orthorhombic Al1 Cu1 S1 Se1 (space group I212121); strained cells' levels (r²SCAN, without spin-orbit coupling); holes' deformation potential 0.6 eV
Bi2S3 (space group Pnma); strained cells' levels (r²SCAN, without spin-orbit coupling); holes' deformation potential 1.6 eV
orthorhombic As4 Ga1 K1 (space group Pnma), temperature: 900, bands: hse06, carriers: holes, doping: 19; strained cells' levels (r²SCAN, without spin-orbit coupling); holes' deformation potential 2.7 eV
orthorhombic Al1 Ga2 N3 (space group Cmc21), temperature: 600, bands: hse06, carriers: holes, doping: 19; strained cells' levels (r²SCAN, without spin-orbit coupling); holes' deformation potential 2.4 eV
orthorhombic Au2 In1 Te4 Tl1 (space group I222), temperature: 600, bands: hse06, carriers: holes, doping: 19; strained cells' levels (r²SCAN, without spin-orbit coupling); holes' deformation potential 1.7 eV